Calculated properties

Formula, Symmetry, System, Theory, Result
Y3NiSn7, Amm2, -, r²SCAN, C_abs/V of a small sphere in water (400–700 nm) 13 μm²/μm³; C_abs/V of a small sphere in water (700–1350 nm) 3.9 μm²/μm³
AlTi4N3, P63/mmc, "neutral N vacancy, N-rich", r²SCAN, formation energy 3.5 eV